DFT results

Crystal & Symmetry & System & Theory & Result \\
\hline
TiCuSb & I4/mmm & (001) surface, 6.7 Å film & DFT (LDA) & work function φ 3.97 eV \\
V4O5F7 & P1 & - & r2SCAN+U & density-of-states mass of conduction electrons 6.7 mₑ; CB effective density of states at 300 K 4.3e+20 cm⁻³; splitting between the lowest CB and the next like-spin CB 0.14 eV; effective mass of holes 9.2 mₑ; density of states effective mass of holes 12 mₑ; NV (300 K) 1.1e+21 cm⁻³ \\